Computed values

## orthorhombic Mo3Y2O12 (Pbcn, no. 60)
r2SCAN meta-GGA results
electronic permittivity by r2SCAN: 2.78